Calculated properties

Li₃TlN₄O₁₂ (space group R32) | r2SCAN shifted to the HSE06 gap | onset of direct absorption at 1 per μm 4.51 eV | calculated onset above band gap 0.04 eV | onset of direct absorption at 10 per μm 4.51 eV | direct absorption at 589 nm 0.00 per μm | efficiency of an ideal solar cell 0.5 μm thick by direct absorption 0.0 %
MoSbOF₉ (space group P2₁/c) | r2SCAN+rVV10 shifted to the HSE06 gap | onset of direct absorption at 1 per μm 5.78 eV | calculated onset above band gap 0.11 eV | onset of direct absorption at 10 per μm 6.81 eV | direct absorption at 589 nm 0.00 per μm | efficiency of an ideal solar cell 0.5 μm thick by direct absorption 0.0 %
InPO₄ (space group C222₁) | r2SCAN shifted to the HSE06 gap | onset of direct absorption at 1 per μm 5.61 eV | calculated onset above band gap 0.83 eV | onset of direct absorption at 10 per μm 6.31 eV | direct absorption at 589 nm 0.00 per μm | efficiency of an ideal solar cell 0.5 μm thick by direct absorption 0.0 %
C₆H₉N₃O₂ (space group P2₁) | r2SCAN+rVV10 shifted to the HSE06 gap | onset of direct absorption at 1 per μm 5.67 eV | calculated onset above band gap 0.06 eV | onset of direct absorption at 10 per μm 5.76 eV | direct absorption at 589 nm 0.00 per μm | efficiency of an ideal solar cell 0.5 μm thick by direct absorption 0.0 %
SiO₂ (space group Cmcm) | r2SCAN shifted to the HSE06 gap | onset of direct absorption at 1 per μm 9.17 eV | calculated onset above band gap 1.91 eV | onset of direct absorption at 10 per μm 9.50 eV | direct absorption at 589 nm 0.00 per μm | efficiency of an ideal solar cell 0.5 μm thick by direct absorption 0.0 %
CuNiAlF6 (space group P-31c) | r2SCAN+U shifted to the HSE06 gap | onset of direct absorption at 1 per μm 3.05 eV | calculated onset above band gap 0.01 eV | onset of direct absorption at 10 per μm 3.06 eV | direct absorption at 589 nm 0.00 per μm | efficiency of an ideal solar cell 0.5 μm thick by direct absorption 3.3 %
ZrSr₇Si₆O₂₁ (space group R-3) | r2SCAN shifted to the HSE06 gap | onset of direct absorption at 1 per μm 6.66 eV | calculated onset above band gap 0.45 eV | onset of direct absorption at 10 per μm 6.84 eV | direct absorption at 589 nm 0.00 per μm | efficiency of an ideal solar cell 0.5 μm thick by direct absorption 0.0 %
TiBr₂ (space group P6₃mc) | r2SCAN+U+rVV10 shifted to the HSE06 gap | onset of direct absorption at 1 per μm 2.78 eV | calculated onset above band gap 0.20 eV | onset of direct absorption at 10 per μm 2.83 eV | direct absorption at 589 nm 0.00 per μm | efficiency of an ideal solar cell 0.5 μm thick by direct absorption 5.4 %
Rb2Cu2NiCl6 (space group P-1) | r2SCAN+U+rVV10 shifted to the HSE06 gap | onset of direct absorption at 1 per μm 3.25 eV | calculated onset above band gap 0.16 eV | onset of direct absorption at 10 per μm 3.34 eV | direct absorption at 589 nm 0.00 per μm | efficiency of an ideal solar cell 0.5 μm thick by direct absorption 2.4 %
GaBeF₅ (space group C2/c) | r2SCAN shifted to the HSE06 gap | onset of direct absorption at 1 per μm 9.44 eV | calculated onset above band gap 0.50 eV | onset of direct absorption at 10 per μm 9.73 eV | direct absorption at 589 nm 0.00 per μm | efficiency of an ideal solar cell 0.5 μm thick by direct absorption 0.0 %
C6H12N2O4Pd (space group P-1) | r2SCAN+rVV10 shifted to the HSE06 gap | onset of direct absorption at 1 per μm 5.18 eV | calculated onset above band gap 0.32 eV | onset of direct absorption at 10 per μm 5.53 eV | direct absorption at 589 nm 0.00 per μm | efficiency of an ideal solar cell 0.5 μm thick by direct absorption 0.0 %
TlNaI₂ (space group R-3m) | r2SCAN+rVV10 shifted to the HSE06 gap | onset of direct absorption at 1 per μm 3.73 eV | calculated onset above band gap 0.44 eV | onset of direct absorption at 10 per μm 4.24 eV | direct absorption at 589 nm 0.00 per μm | efficiency of an ideal solar cell 0.5 μm thick by direct absorption 0.7 %
Tl₂Ba₄O₉C (space group Cm) | r2SCAN shifted to the HSE06 gap | onset of direct absorption at 1 per μm 3.39 eV | calculated onset above band gap 0.68 eV | onset of direct absorption at 10 per μm 3.66 eV | direct absorption at 589 nm 0.00 per μm | efficiency of an ideal solar cell 0.5 μm thick by direct absorption 1.3 %
V₂ThHgO₈ (space group I-4m2) | r2SCAN shifted to the HSE06 gap | onset of direct absorption at 1 per μm 4.21 eV | calculated onset above band gap 0.09 eV | onset of direct absorption at 10 per μm 4.72 eV | direct absorption at 589 nm 0.00 per μm | efficiency of an ideal solar cell 0.5 μm thick by direct absorption 0.0 %
Mn5Nb(PO4)6 (space group P1) | r2SCAN+U shifted to the HSE06 gap | onset of direct absorption at 1 per μm 2.91 eV | calculated onset above band gap 0.13 eV | onset of direct absorption at 10 per μm 3.34 eV | direct absorption at 589 nm 0.00 per μm | efficiency of an ideal solar cell 0.5 μm thick by direct absorption 5.4 %
Cr₂Ba₂FrF₁₁ (space group I4/mmm) | r2SCAN+U shifted to the HSE06 gap | onset of direct absorption at 1 per μm 6.88 eV | calculated onset above band gap 0.99 eV | onset of direct absorption at 10 per μm 6.91 eV | direct absorption at 589 nm 0.00 per μm | efficiency of an ideal solar cell 0.5 μm thick by direct absorption 0.0 %